DFT results

- Ca2Au2PAs (P3m1), at 4 GPa: MACE-MPA-0 (machine-learned potential) (remark: doubtful) lowest zone-centre optic mode frequency (negative when imaginary) 40.10 cm^-1
- PbB4O7 (Pmn21), point defect C_O, site 4b at 0.22 0.87 0.32, in the growth that favours it most: r2SCAN with HSE06 band edges (remark: further charges may be stable) E_f(q = -2, E_F = E_VBM) 9.74 eV